Formula; Space group; Theory; Remark; Result
Al4 N6 Sc1 Y1; No. 8; DFT-PBEsol; -; unit-cell volume (Z = 2) 286.5 Å³
In5 Sc3; No. 65; MACE-MPA-0 (machine-learned potential); -; "unit cell volume 370.0 Å³; number of atoms in the cell 16"
Hf5 N1 Si3; No. 193; DFT-r2SCAN; -; volume of the unit cell (18 atoms) 291.1 Å³
Bi1 Mn2 O6; No. 162; r2SCAN+U; -; "cell volume V (Z = 1) 100.3 Å³; volume per atom 11.14 Å³"
At4 Cd1 Zn1; No. 17; PET-MAD-S 1.6 (machine-learned potential); -; "unit-cell volume 503.1 Å³; number of formula units Z 2"
RuCo5Cu2; Immm; DFT-PBEsol; -; cell volume (Z = 2) 176.3 Å³
Al1 Mg1 Sr1; No. 129; DFT-r2SCAN; -; conventional cell volume (6 atoms) 177.3 Å³
CuAu-I-type PtMn; -; SevenNet-l3i5 (machine-learned potential); doubtful: it relaxed to a cell whose proportions differ from the given one's by over 8%; unit cell volume (2 atoms) 30.43 Å³
Cd1 Mg4 Mn3 S4 Te4; No. 8; DFT-HSE06; -; "volume of the unit cell 888.2 Å³; number of formula units Z 2"
zinc-blende mercuric oxide; -; WC; -; volume of the conventional unit cell (8 atoms) 141.7 Å³
Al3 As2 Sb1; No. 156; DFT-PBE; -; "unit cell volume (Z = 1) 154.2 Å³; volume per atom 25.70 Å³"
Nb2 Te1; No. 129; DFT-r2SCAN; -; "unit cell volume 133.4 Å³; number of formula units Z 2"
KSrCl3; P3m1; DFT-HSE06; -; "cell volume 156.5 Å³; number of formula units Z 1; volume per atom 31.30 Å³"
As3 B1 Fe21 Ge4; No. 164; DFT-r2SCAN; -; "unit cell volume 358.4 Å³; number of atoms in the cell 29; volume per atom 12.36 Å³"
Cu4 Pd8 Sr1; No. 139; DFT-r2SCAN; -; "unit cell volume (Z = 2) 396.5 Å³; volume per atom 15.25 Å³"
Co2 Gd1 Ge2; No. 139; MACE-MPA-0 (machine-learned potential); not the ground state; "cell volume V 161.7 Å³; number of atoms in the cell 10"